Calculated properties

r2SCAN+rVV10 run on ordered PtTe0.5Se1.5 [C2/m, #12] finished: mean Bader atomic volume of platinum = 18.4 Å^3, mean Bader atomic volume of tellurium = 28.9 Å^3, mean Bader atomic volume of selenium = 26.6 Å^3
HSE06 run on Bi3ScO6 [R-3] finished: theoretical VBM–CBM gap = 3.46 eV
HSE06 + SOC run on BiAuNa2 [Cmcm, #63] finished: intrinsic thermopower at 300 K with a scattering rate proportional to the density of states = -155 μV/K, intrinsic thermopower at 600 K with a scattering rate proportional to the density of states = -161 μV/K, intrinsic thermopower at 900 K with a scattering rate proportional to the density of states = -152 μV/K
r²SCAN run on Cu3CaBa4O9 [Pm-3n, #223] finished: C11 = 198 GPa, C12 = 57.9 GPa, C44 = 41.8 GPa
GGA-PBEsol run on Zn4Ru2Y3 [C2/m, #12], +3% isotropic strain within the (001) plane finished: density of states N(E) averaged over approximately EF ± 0.2 eV = 0.596 states/eV per atom, strain energy per atom = 12.94 meV per atom, mean in-plane normal stress in the tension-positive convention = 3.725 GPa
r²SCAN run on Nb3InBa4O12 [Im-3m, #229] finished: reflectance (λ = 450 nm) = 13 %, reflectance (λ = 550 nm) = 10 %, reflectance (λ = 633 nm) = 7 %, reflectance (λ = 650 nm) = 6 %
HSE06 + SOC run on NaTi2(PO4)3 [R-3c], holes finished: 900 K Seebeck coefficient when doped to 1e+18 carriers per cubic centimeter = 716 μV/K, 900 K Seebeck coefficient when doped to 1e+19 carriers per cubic centimeter = 518 μV/K, 900 K Seebeck coefficient when doped to 1e+20 carriers per cubic centimeter = 320 μV/K, 900 K Seebeck coefficient when doped to 1e+21 carriers per cubic centimeter = 130 μV/K
r2SCAN + SOC run on HfGeSe [P4/nmm, #129] (remark: The undoped crystal's own electrons and holes change the coefficient by 10 μV/K or more up to 10²⁰ per cm³ at 300 K, up to 10²¹ at 600 K and up to 10²¹ at 900 K, and the second set's often at heavier doping and lower temperature too. Those values hang on the overlap, and on giving electrons and holes the same relaxation time. r2SCAN can close a real gap. HSE06 gives these bands no gap) finished: intrinsic thermopower at 600 K with a scattering rate proportional to the density of states = 29 μV/K, intrinsic thermopower at 900 K with a scattering rate proportional to the density of states = 44 μV/K
HSE06 run on RbBaBF6 [P1, #1] finished: theoretical Eg^dir = 8.60 eV, theoretical band gap in the presence of spin-orbit coupling = 8.50 eV
r2SCAN + SOC run on Ba5Sb3F [I4/mcm, #140], hole-type charge carriers (remark: The undoped crystal's own electrons and holes change the coefficient by 10 μV/K or more up to 10¹⁸ per cm³ at 900 K, and the second set's often at heavier doping and lower temperature too. Those values hang on the gap, and on giving electrons and holes the same relaxation time. r2SCAN usually makes a gap too narrow. HSE06 gives these bands a gap of 0.95 eV) finished: maximum S²σ/τ at 300 K = 3.4 ×10¹⁰ W/(m K² s), maximum S²σ/τ at 600 K = 9.2 ×10¹⁰ W/(m K² s), maximum S²σ/τ at 900 K = 13 ×10¹⁰ W/(m K² s)
r²SCAN run on sternbergite (Fe2AgS3) [Cmce, #64] finished: mean Bader atomic volume of silver = 20.9 Å^3, mean Bader atomic volume of iron = 12.0 Å^3, mean Bader atomic volume of sulfur = 26.2 Å^3
r2SCAN+rVV10 run on Pd2GeO6 [C2/m, #12], temp. 600 K finished: lattice contribution to the thermal conductivity = 30 W m⁻¹ K⁻¹, lattice contribution to thermal conductivity in the isotopically pure limit = 31 W m⁻¹ K⁻¹, lattice thermal conductivity at a grain size of 100 nm = 19 W m⁻¹ K⁻¹, thermal diffusivity of the lattice = 8.9 mm²/s, volumetric heat capacity at constant volume = 3.36 MJ/(m³ K), heat-capacity-weighted anharmonic linewidth-to-frequency ratio in percent = 1.4
r2SCAN with HSE06 band edges run on 4H-SiC, silicon antisite on the carbon site, crystallographic site 2a located at 0, 0, 0.19 finished: zero-phonon line for electron capture in charge state +1 = 2.58 eV, structural relaxation energy after a defect of charge +1 captures an electron = 0.26 eV, mean phonon energy ħω for electron capture at q = +1 = 86 meV, lower bound on the HR factor for electron capture at charge +1 = 3.1, classical nonradiative multiphonon (NMP) barrier for electron capture in charge state +1 = 5.10 eV, luminescence band maximum for radiative capture of an electron by the defect with charge +1 = 2.32 eV
r2SCAN+rVV10 run on GeAs2Se4 [R-3m], (10-17) surface, ending in Se over GeAs2Se2 finished: γ_surf = 0.31 J/m^2
r2SCAN+rVV10 with HSE06 band edges run on Pnma GeSe(001)/I4/mmm Ba4As2O(001) junction finished: valence band discontinuity ΔEv (positive if higher in GeSe) = -1.21 eV, conduction band discontinuity ΔEc (positive if higher in GeSe) = -1.02 eV
r2SCAN with HSE06 band edges run on BaMo4O16P2 [I-42m, #121], interstitial hydrogen atom finished: ZPL (h⁺ capture at q = 0) = 2.06 eV, relaxation energy for hole capture in charge state 0 = 0.60 eV, mean phonon energy Eph for capture of a hole by the 0 charge state = 85 meV, lower limit on the Huang–Rhys factor for hole capture by a center of charge 0 = 7.1, classical energy barrier for hole capture by multiphonon emission at charge 0 = 0.89 eV, peak emission energy Eem for hole capture at charge 0 (if radiative) = 1.46 eV
HSE06 + SOC run on C9H6O7Sr [P-1], electrons (remark: The electrons are so heavy that they may hop rather than move in bands, which the calculation assumes) finished: 600 K Seebeck coefficient when doped to 1e+18 carriers per cubic centimeter = -714 μV/K, 600 K Seebeck coefficient when doped to 1e+19 carriers per cubic centimeter = -516 μV/K, 600 K Seebeck coefficient when doped to 1e+20 carriers per cubic centimeter = -316 μV/K, 600 K Seebeck coefficient when doped to 1e+21 carriers per cubic centimeter = -104 μV/K
r2SCAN + SOC run on Hg2NaO2I [P6_222, #180] finished: valence-band spin splitting = 8 meV, spin-splitting coefficient αVB = 0.15 eV Å, conduction-band spin splitting = 0.00 meV
SCAN+rVV10 run on SnSmO [P4/nmm, #129] finished: volume per atom = 21.5 Å³ per atom
r²SCAN run on Y5Si4 [P2_1/c, #14] finished: average formation energy E_f for a vacancy set = 1.30 eV
r²SCAN run on RhTaP [Pnma, #62] finished: nearest-neighbour Rh–P distance = 2.34 Å, nearest-neighbour Ta–P distance = 2.57 Å
r2SCAN+U run on V2MnRb2O7 [P4_2/mnm, #136] finished: mean Bader atomic volume of rubidium = 26.2 Å^3, mean Bader atomic volume of manganese = 12.8 Å^3, mean Bader atomic volume of vanadium = 7.8 Å^3, mean Bader atomic volume of oxygen = 18.8 Å^3
r2SCAN+rVV10 run on Al5ZrTaTi [P4/mmm, #123] finished: density of states N(E) averaged over approximately EF ± 0.2 eV = 0.379 states/eV per atom
r²SCAN run on Pd2NiO4 [Cmmm, #65] finished: mean interatomic distance between palladium and its 6 nearest neighbouring atoms = 2.195 Å
r²SCAN run on InMnGe [P4/nmm] (remark: doubtful) finished: lowest zone-center optical phonon frequency (negative if imaginary) = 71.86 cm^-1
r²SCAN run on InAuPt2Mg2La3 [Amm2, #38] finished: La 5d projected DOS at the Fermi level (states/eV per La atom) = 1.03, La 4f projected DOS at the Fermi level (states/eV per La atom) = 0.14, Pt 5d projected DOS at the Fermi level (states/eV per Pt atom) = 0.16, Au 5d projected DOS at the Fermi level (states/eV per Au atom) = 0.064, In 5s projected DOS at the Fermi level (states/eV per In atom) = 0.044, In 5p projected DOS at the Fermi level (states/eV per In atom) = 0.97
r²SCAN run on CaTi2SnO6 [Amm2], at 600 K finished: lattice contribution to the thermal conductivity = 3.0 W m⁻¹ K⁻¹, lattice contribution to thermal conductivity in the isotopically pure limit = 3.0 W m⁻¹ K⁻¹, lattice thermal conductivity at a grain size of 100 nm = 2.7 W m⁻¹ K⁻¹, thermal diffusivity of the lattice = 1.0 mm²/s, volumetric heat capacity at constant volume = 3.00 MJ/(m³ K), heat-capacity-weighted anharmonic linewidth-to-frequency ratio in percent = 5.7
GGA-PBEsol run on TiO2(B) [C2/m, #12], ε_[010] = +0.5%, uniaxial finished: lowest zone-center optical phonon frequency (negative if imaginary) = 115.0 cm^-1, orientationally averaged electronic relative permittivity εr,∞ = 6.082, n∞ (orientational average) = 2.466 [expt.: unstrained TiO2 (phase not stated): refractive index = 2.7 (in the visible); unstrained TiO2 (rutile, P42/mnm): electronic permittivity = 7]
r2SCAN+rVV10 run on RbLiCeCl6 [P-31c] finished: rubidium 4p occupation number per atom = 6.0, centroid of the occupied Rb 4p PDOS (E_VBM = 0) = -7.96 eV, cerium 5d occupation number per atom = 2.0, cerium 4f occupation number per atom = 0.9, centroid of the occupied Ce 4f PDOS (E_VBM = 0) = -0.51 eV, chlorine 3p occupation number per atom = 5.5
r2SCAN+rVV10 with HSE06 band edges run on ordered Mg0.5Cd0.5Te [R3m, #160], vacant magnesium site finished: zero-phonon line for electron capture in charge state -1 = 1.17 eV, structural relaxation energy after a defect of charge -1 captures an electron = 0.44 eV, mean phonon energy ħω for electron capture at q = -1 = 19 meV, lower bound on the HR factor for electron capture at charge -1 = 22.8, classical nonradiative multiphonon (NMP) barrier for electron capture in charge state -1 = 0.31 eV, luminescence band maximum for radiative capture of an electron by the defect with charge -1 = 0.73 eV
GGA-PBEsol run on Ga2AlPd2Y [P-3m1, #164] finished: intrinsic resistivity at 300 K = 28.0 μΩ·cm
r2SCAN+rVV10 with HSE06 band edges run on I-43d Bi4Ge3O12(100) on Pnna GeAsSe(001) finished: valence band discontinuity ΔEv (positive if higher in Bi4Ge3O12) = -1.58 eV